Computed values

monoclinic Ta₂NbAl₉ [C2/m, monoclinic]
functional: MACE-MPA-0 (machine-learned potential)
unit-cell volume (24 atoms): 367.5 Å³

monoclinic Rb₂SrNpO₄ [P2/m, monoclinic]
functional: r²SCAN
unit-cell volume (8 atoms): 149.4 Å³

SrCaTb3Si3 [P-31m]
functional: r²SCAN
unit-cell volume: 427.0 Å³
number of formula units Z: 2
volume per atom: 26.69 Å³

SiO2 [P6222]
functional: PET-MAD-S 1.6+D3(BJ) (machine-learned potential)
unit-cell volume: 122.3 Å³
number of atoms in the cell: 9

trigonal Ti₃TaGa₂C₂ [P3m1, trigonal]
functional: r²SCAN
unit-cell volume: 109.7 Å³
number of formula units Z: 1

rhombohedral BaTiO₃
functional: LDA
unit-cell volume (hexagonal axes): 186.7 Å³
number of formula units Z: 3

rhombohedral W₃N₂ [R3̄c, rhombohedral]
functional: LDA
unit-cell volume (hexagonal axes, 30 atoms): 334.4 Å³

KNbI3 [C2/m]
functional: r²SCAN+rVV10
unit-cell volume (Z = 4): 679.2 Å³

SrLu11Ir12 [P4/mmm]
functional: r²SCAN
unit-cell volume: 907.2 Å³
number of atoms in the cell: 48

monoclinic ZnB₂O₄ [C2/c, monoclinic]
functional: MS-B86bl
unit-cell volume: 241.8 Å³
number of atoms in the cell: 28

HfSi6 [Cmcm]
functional: r²SCAN
unit-cell volume: 537.9 Å³
number of atoms in the cell: 28
volume per atom: 19.21 Å³

tetragonal W₂B [I4/mcm, tetragonal]
functional: GGA-PBEsol
unit-cell volume: 145.6 Å³
number of formula units Z: 4

orthorhombic Tb₅Ni₂In [Cmmm, orthorhombic]
functional: r²SCAN
unit-cell volume: 406.1 Å³
number of atoms in the cell: 16

tetragonal V₅MnNi₄ [P4/mmm, tetragonal]
functional: MACE-MPA-0 (machine-learned potential)
unit-cell volume: 121.1 Å³
number of atoms in the cell: 10

rock-salt SnSe [Fm3̄m, cubic]
functional: PET-OMat-S (machine-learned potential)
unit-cell volume (Z = 4): 222.1 Å³

orthorhombic AgC₄N₃ [Ima2, orthorhombic]
functional: r²SCAN
unit-cell volume (Z = 4): 499.8 Å³
volume per atom: 15.62 Å³

tetragonal CoNiTaSi [P4mm, tetragonal]
functional: PET-OMat-S (machine-learned potential)
unit-cell volume: 51.02 Å³
number of formula units Z: 1

tetragonal RbMnSb [P4/nmm, tetragonal]
functional: GGA-PBEsol
unit-cell volume: 178.4 Å³
number of atoms in the cell: 6

cubic Mn [Fm3̄m, cubic]
functional: LDA
unit-cell volume (4 atoms): 40.32 Å³

cubic CdHf₃N₄ [Pm3̄m, cubic]
functional: GGA-PBEsol
unit-cell volume: 93.71 Å³
number of formula units Z: 1

ilmenite LiNbO₃
functional: GGA-PBE
unit-cell volume (hexagonal axes): 349.6 Å³
number of atoms in the cell: 30

rhombohedral Hf₂Zr₂CN₃ [R3̄m, rhombohedral]
functional: PET-MAD-S 1.6 (machine-learned potential)
unit-cell volume (hexagonal axes, Z = 3): 292.1 Å³

trigonal CsGaSbH [P3m1, trigonal]
functional: PET-OMat-S (machine-learned potential)
unit-cell volume (Z = 1): 118.9 Å³

rhombohedral ordered Cd₀.₇₅Zn₀.₂₅S₀.₇₅Te₀.₂₅ [R3m, rhombohedral]
functional: Stillinger-Weber (force field)
unit-cell volume (hexagonal axes): 615.5 Å³
number of atoms in the cell: 24

monoclinic Ca₂CeAgS₄ [P2/m, monoclinic]
functional: MACE-MPA-0 (machine-learned potential)
unit-cell volume (8 atoms): 184.9 Å³

orthorhombic Mn₆CoPtNi₄ [Amm2, orthorhombic]
functional: r²SCAN
unit-cell volume: 308.1 Å³
number of atoms in the cell: 24

orthorhombic Cm₃AsSe₂ [Immm, orthorhombic]
functional: r²SCAN+rVV10
unit-cell volume (12 atoms): 302.4 Å³

cubic MoCl₃ [Pm3̄m, cubic]
functional: r²SCAN
unit-cell volume (4 atoms): 108.9 Å³

tetragonal ordered Sc₀.₅In₀.₅N [P4/mmm, tetragonal]
functional: LAK
unit-cell volume (4 atoms): 49.52 Å³
volume per atom: 12.38 Å³

GeTaSi2C3Sn [Cm]
functional: GGA-PBEsol
unit-cell volume: 242.0 Å³
number of formula units Z: 2
volume per atom: 15.12 Å³

trigonal Na₃Ta₂NbO₉ [P3̄m1, trigonal]
functional: SevenNet-l3i5 (machine-learned potential)
unit-cell volume (15 atoms): 190.8 Å³

Sc2IrCu [Fm-3m]
functional: r²SCAN
unit-cell volume (Z = 4): 267.5 Å³